Simulation summary

compound & space group & functional & maximum of the electron velocity–field curve [10⁷ cm/s] & E-field to attain 90% of max. electron velocity [kV/cm] & Monte Carlo electron mobility along the field [cm2/V·s] & transient electron drift velocity averaged over the initial 50 nm at 100 kV/cm [10⁷ cm/s] \\
\hline
RbInP & C2/m & ensemble Monte Carlo (on r²SCAN's valleys corrected by HSE06) & 1.03 & 48 & 290 & 1.29 \\